Task: estimate the linear response in r²SCAN result for Ge1 S3 Sc4 (R3̄m, No. 166) (spin-orbit: if heavy).
Answer: electron-phonon coupling constant λ 0.51